r2SCAN meta-GGA run on rhombohedral Ba3Mo2O9 (R-3c) finished: bulk over shear modulus = 2.84, longitudinal sound speed = 4.33 km/s, transverse sound speed = 2.12 km/s, mean sound speed = 2.38 km/s, Debye temperature = 289 K, minimum lattice thermal conductivity = 0.79 W/(m K)
r2SCAN meta-GGA run on tetragonal RuCu4Au4 (I4/mmm), same cell size and shape as RuCu4Ni4 finished: density of states within about 0.2 eV of the Fermi level = 0.629 states/eV per atom
r2SCAN+U run on BaNi(SeO4)2 (R-3) finished: elastic constant (C11) = 121 GPa, elastic constant (C12) = 35.8 GPa, elastic constant (C13) = 36.7 GPa, elastic constant (C33) = 62.5 GPa, elastic constant (C44) = 38.0 GPa, elastic constant (C14) = 14.5 GPa
r2SCAN meta-GGA run on Ba2SrSi4 (P42/mnm) finished: bulk modulus = 37 GPa
r2SCAN meta-GGA run on tetragonal CaAg6Ga2 (P4/mmm) finished: permittivity at 633 nm (ε1) = -17, permittivity at 633 nm (ε2) = 9.9
r2SCAN meta-GGA run on monoclinic Ba3SrPa2O9 (C2) finished: electrons per atom (filled shells, Ba 5p) = 5.9, band centre from the valence band top (filled shells, Ba 5p) = -11.04 eV, electrons per atom (filled shells, Pa 6d) = 1.7, band centre from the valence band top (filled shells, Pa 6d) = -2.66 eV, electrons per atom (filled shells, Pa 5f) = 1.5, band centre from the valence band top (filled shells, Pa 5f) = -1.45 eV
DFT (PBEsol) run on cubic TiIrCoSi (F-43m), (110) face, 6.3-Å-thick slab (remark: not the ground state) finished: magnetic moment = 0.0 μB per atom
PET-OMat-S (machine-learned potential) run on ZrZnGa (F-43m) finished: bulk modulus = 101 GPa
r2SCAN with HSE06 band edges run on β-Y2Si2O7 (C2/m), substitutional Cl impurity at the O site (Cl_O), 2c position, (x, y, z) = (0, 0, 0.5), growth chemical potentials minimizing the defect's E_form (remark: further charges may be stable) finished: formation energy with Fermi level in mid gap = 1.13 eV
r2SCAN meta-GGA run on orthorhombic Ba2ReO3N (Cmcm) finished: mean Bader basin volume (Ba) = 22.6 Å³, mean Bader basin volume (Re) = 10.7 Å³, mean Bader basin volume (O) = 13.5 Å³, mean Bader basin volume (N) = 11.2 Å³
r2SCAN with HSE06 band edges run on wolframite-type MgMoO4, vacancy on the Mg sublattice (V_Mg) (remark: further charges may be stable) finished: zero phonon line (electron capture at charge +2) = 2.35 eV, relaxation energy (electron capture at charge +2) = 1.43 eV, emission peak if radiative (electron capture at charge +2) = 0.91 eV, emission width at 300 K (electron capture at charge +2) = 0.85 eV
r2SCAN meta-GGA run on BaSe2O5 (P21/c) finished: electron effective mass = 2.30 electron masses
HSE06 hybrid DFT run on tetragonal MnCrSnO6 (P4_2nm) finished: sizes of the largest moments within atomic spheres (Mn) = 2.63 μB, sizes of the largest moments within atomic spheres (Cr) = 1.73 μB
r2SCAN meta-GGA run on MgMnSn (Pnma) finished: density = 5.14 g/cm³, energy above competing phases = 49 meV/atom, cohesive energy = 2.85 eV/atom, states at Fermi level = 0.06 per eV per atom
r2SCAN+rVV10 with HSE06 band edges run on cubic ordered Hg0.125Cd0.875Te (F-43m), vacancy on the Hg sublattice (V_Hg), optimal growth conditions for forming the defect (remark: further charges may be stable) finished: formation energy with Fermi level at valence band top (charge +2) = 1.86 eV, formation energy with Fermi level at valence band top (charge 0) = 1.90 eV, formation energy with Fermi level at valence band top (charge -2) = 2.45 eV
r2SCAN meta-GGA run on rhombohedral Th3N4 (R-3m) finished: bulk over shear modulus = 3.01, longitudinal sound speed = 4.62 km/s, transverse sound speed = 2.22 km/s, mean sound speed = 2.49 km/s, Debye temperature = 289 K, minimum lattice thermal conductivity = 0.76 W/(m K)